| Crystal | Symmetry | System | Theory | Remark | Result | expt. |
|---|---|---|---|---|---|---|
| La/GaAs(100) | - | - | r2SCAN with HSE06 band edges | this method failed a lab check: a barrier's change between two contacts on one III–V crystal; this method failed a lab check: a barrier's change between two nitrides or other such compounds on Si or Ge | electron barrier 0.42 eV; hole barrier 0.81 eV | - |
| CuMnRh6 | P4/mmm | - | r2SCAN | - | field gradient Vzz (Mn) -0.16 ×10²¹ V/m²; field gradient's asymmetry (Mn) 0.00; quadrupole coupling size (Mn) 1.30 MHz; highest NQR line (Mn) 0.389 MHz; field gradient Vzz (Cu) 0.14 ×10²¹ V/m²; field gradient's asymmetry (Cu) 0.00 | - |
| cubic CuI(110)/InAs(110) stack | - | - | r2SCAN+rVV10 | not checked against measurements | valence offset (film less substrate) 0.39 eV; conduction offset (film less substrate) 1.89 eV | - |
| AlAu4In2Sn3 | P3m1 | - | r2SCAN | - | states at the Fermi level 0.32 per eV per atom | - |
| As3CaPd4 | P4/mmm | - | r2SCAN | - | mean Bader charge (Ca) 1.45 e; mean Bader charge (Pd) -0.19 e; mean Bader charge (As) -0.23 e | - |
| CrOCl | Pmmn | - | r2SCAN+rVV10 | - | density 3.64 g/cm³; energy above competing phases 29 meV/atom; cohesive energy 4.70 eV/atom | density = 3.5 g/cm³ |
| ilmenite-type magnesium metasilicate | - | +3% biaxial strain parallel to (11-20) | r2SCAN | - | median energy of the optical transitions 13.82 eV; energy relative to the unstrained cell 19.32 meV/atom; mean in-plane stress, positive in tension 11.58 GPa | - |
| AlCrMnW | F-43m | - | r2SCAN | - | states at the Fermi level per eV per atom of its element (W 5d) 0.23; states at the Fermi level per eV per atom of its element (Cr 3d) 1.37; states at the Fermi level per eV per atom of its element (Mn 3d) 1.05; states at the Fermi level per eV per atom of its element (Al 3p) 0.076 | - |